Calculated properties

NaCl-type GaTe
functional: DFT (r2SCAN)
unit cell volume: 201.3 Å³
number of atoms in the cell: 8
volume per atom: 25.16 Å³

Fe2Co2Ni (#160)
functional: SevenNet-l3i5 (machine-learned potential)
unit cell volume (hexagonal axes, Z = 3): 168.0 Å³
volume per atom: 11.20 Å³

CaWO4 (#88)
functional: r²SCAN+rVV10
unit cell volume: 306.5 Å³
number of atoms in the cell: 24
volume per atom: 12.77 Å³

AgPb4O4Cl (#85)
functional: rev-vdW-DF2
unit cell volume (Z = 2): 429.0 Å³
volume per atom: 21.45 Å³

InAl3S4 (#186)
functional: rev-vdW-DF2
unit cell volume: 365.5 Å³
number of formula units Z: 2
volume per atom: 22.84 Å³

MgFe3Rh4 (#166)
functional: DFT (r2SCAN)
unit cell volume (hexagonal axes, Z = 3): 328.6 Å³
volume per atom: 13.69 Å³

Bi2WO6 (C2/m)
functional: DFT (r2SCAN)
unit cell volume: 498.2 Å³
number of formula units Z: 4

Sn4SSeTe2 (#10)
functional: PET-MAD-S 1.6 (machine-learned potential)
unit cell volume: 233.4 Å³
number of formula units Z: 1

CuAu (#164)
functional: PET-OMAD-S (machine-learned potential)
unit cell volume (Z = 2): 58.09 Å³

TiO2(B)
functional: PET-OMAD-S (machine-learned potential)
unit cell volume (Z = 8): 283.1 Å³

UFe2Ni (#123)
functional: DFT (r2SCAN)
unit cell volume (4 atoms): 54.44 Å³

LaZn2GeC (#63)
functional: DFT (r2SCAN)
unit cell volume (Z = 4): 350.7 Å³
volume per atom: 17.53 Å³

Cs2GeI3Br (#36)
functional: r²SCAN+rVV10
unit cell volume (28 atoms): 1235 Å³

Sr3Hf2SnO9 (#123)
functional: PET-OMat-S+D3(BJ) (machine-learned potential)
unit cell volume: 207.8 Å³
number of atoms in the cell: 15

SrHfSb2Te2 (#99)
functional: DFT (PBE)
unit cell volume (6 atoms): 175.7 Å³
volume per atom: 29.29 Å³

brownmillerite Sr2Co2O5 (#46)
functional: revTPSS
unit cell volume (Z = 4): 469.4 Å³
volume per atom: 13.04 Å³

Au2GeP3 (#13)
functional: DFT (r2SCAN)
unit cell volume: 463.9 Å³
number of formula units Z: 4

gamma-Ca2SiO4 (#62)
functional: hybrid DFT (HSE06)
unit cell volume: 385.8 Å³
number of formula units Z: 4

InGaSbAs (#160)
functional: PBE+D3(BJ)
unit cell volume (hexagonal axes): 346.7 Å³
number of formula units Z: 3

Cd4HgTe5 (#44)
functional: Stillinger-Weber (force field)
unit cell volume: 678.5 Å³
number of formula units Z: 2

Cu2Al3 (P-3m1)
functional: DFT (r2SCAN)
unit cell volume (Z = 1): 72.60 Å³
volume per atom: 14.52 Å³

HfTe (#187)
functional: DFT (PBEsol)
unit cell volume (2 atoms): 45.37 Å³
volume per atom: 22.68 Å³

LaPt3B (P4mm)
functional: DFT (PBE)
unit cell volume (5 atoms): 85.05 Å³

Ti4WCo3 (#123)
functional: PET-OMat-S (machine-learned potential)
unit cell volume (Z = 1): 111.6 Å³